DFT results

Y2Se3 (C2/m) | HSE06 with spin–orbit coupling | intrinsic σ/τ at 900 K 7.1e-05 ×10¹⁸ per Ω m s
Ca₂GaGeN (P2₁/m) | HSE06 with spin–orbit coupling | conductivity-to-relaxation-time ratio (undoped, most conductive direction, 300 K) 0.0027 ×10¹⁸ per Ω m s | conductivity-to-relaxation-time ratio (undoped, most conductive direction, 600 K) 0.42 ×10¹⁸ per Ω m s | conductivity-to-relaxation-time ratio (undoped, most conductive direction, 900 K) 2.9 ×10¹⁸ per Ω m s | undoped conductivity-to-relaxation-time ratio in the second most conductive principal direction at 300 K 0.00050 ×10¹⁸ per Ω m s | undoped conductivity-to-relaxation-time ratio in the second most conductive principal direction at 600 K 0.072 ×10¹⁸ per Ω m s | undoped conductivity-to-relaxation-time ratio in the second most conductive principal direction at 900 K 0.45 ×10¹⁸ per Ω m s
K₂Sn₂S₅ (C2/c) | r2SCAN with spin–orbit coupling | conductivity-to-relaxation-time ratio (undoped, most conductive direction, 900 K) 0.00018 ×10¹⁸ per Ω m s | undoped conductivity-to-relaxation-time ratio in the second most conductive principal direction at 900 K 3.8e-05 ×10¹⁸ per Ω m s | σ_3/τ (undoped, 900 K) 2.6e-05 ×10¹⁸ per Ω m s
SrIrIn₄ (Pmma) | r2SCAN with spin–orbit coupling (remark: The undoped crystal's own electrons and holes change the coefficient by 10 μV/K or more up to 10²¹ per cm³ at 300 K, up to 10²¹ at 600 K and up to 10²¹ at 900 K, and the second set's often at heavier doping and lower temperature too. Those values hang on the overlap, and on giving electrons and holes the same relaxation time. HSE06 gives these bands no gap) | intrinsic σ/τ at 300 K 210 ×10¹⁸ per Ω m s | intrinsic σ/τ at 600 K 210 ×10¹⁸ per Ω m s | intrinsic σ/τ at 900 K 210 ×10¹⁸ per Ω m s